Calculated properties

Formula; Space group; Functional; D(EF) [per eV per atom]
monoclinic Ti4V2Ga3C3; C2/c; DFT-r2SCAN; 0.44
Tm6Cu16Al7; Fm-3m; DFT-r2SCAN; 0.45